First-principles data

[r2SCAN+rVV10] SnTiF8 in P4/mmm: conventional cell volume = 122.6 Å³, number of formula units Z = 1
[PBEsol] Bi2AsS2 in C2/m: conventional cell volume (Z = 4) = 496.7 Å³
[PBEsol] Bi2Au3Rb2Cs in R-3m: conventional cell volume (hexagonal axes) = 807.0 Å³, number of formula units Z = 3
[HISS] GeS2 in I-42d: conventional cell volume = 287.4 Å³, number of formula units Z = 4
[r2SCAN] ZnO in Immm: conventional cell volume (68 atoms) = 763.6 Å³
[r2SCAN] VO5As in Pnma: conventional cell volume = 362.9 Å³, number of formula units Z = 4
[PBEsol] Heusler TiFe2Sn in Fm-3m: conventional cell volume (Z = 4) = 212.5 Å³, volume per atom = 13.28 Å³
[r2SCAN] MgNi2La in R-3m: conventional cell volume (hexagonal axes) = 235.0 Å³, number of formula units Z = 3
[r2SCAN] Y2Hf2O7 in C2/m: conventional cell volume (Z = 2) = 355.6 Å³, volume per atom = 16.16 Å³
[MS2] Ti2LaNaO6 in I-42m: conventional cell volume = 230.4 Å³, number of atoms in the cell = 20
[PBEsol] NbMnC2 in P63/mmc: conventional cell volume = 75.70 Å³, number of atoms in the cell = 8
[PBEsol] D019 MoCo3 in P63/mmc: conventional cell volume (8 atoms) = 88.62 Å³, volume per atom = 11.08 Å³
[PBEsol] ordered Sn0.25Si0.75 in P1: conventional cell volume = 165.3 Å³, number of atoms in the cell = 8
[r2SCAN] Pd2Te in P4/nmm: conventional cell volume = 111.5 Å³, number of atoms in the cell = 6, volume per atom = 18.58 Å³
[SCAN] Zr2Si2SO7 in Cm: conventional cell volume = 295.9 Å³, number of formula units Z = 2, volume per atom = 12.33 Å³
[r2SCAN] Mo3Tc2Si3 in Fmmm: conventional cell volume (Z = 8) = 886.4 Å³
[PBEsol] Al3Ni5 in Cmmm: conventional cell volume (16 atoms) = 181.0 Å³
[r2SCAN] φ-In2Ag: conventional cell volume = 269.3 Å³, number of formula units Z = 4, volume per atom = 22.44 Å³
[PBE+D3(BJ)] ReWS4 in P-3m1: conventional cell volume (Z = 2) = 205.8 Å³
[EAM (force field)] Co7Ni3 in C2/m: conventional cell volume = 221.6 Å³, number of atoms in the cell = 20
[r2SCAN] Lu3IrO6 in R-3: conventional cell volume (hexagonal axes) = 796.0 Å³, number of atoms in the cell = 60, volume per atom = 13.27 Å³
[PBE] ordered PbHf0.5Ti0.5O3 in Amm2: conventional cell volume = 278.3 Å³, number of atoms in the cell = 20, volume per atom = 13.91 Å³
[PBE] ScGeSbTe4 in Cmme: conventional cell volume = 860.3 Å³, number of formula units Z = 4
[r2SCAN] SnCaO3 in R-3: conventional cell volume (hexagonal axes, Z = 6) = 404.1 Å³, volume per atom = 13.47 Å³